Computed values

compound & space group & method & calculated minimum vertical gap between the valence and conduction bands [eV] & calculated band gap including spin-orbit coupling [eV] \\
\hline
Mg₃K₂SiAs₄ & C222, orthorhombic & HSE06 & 2.01 & 1.57 \\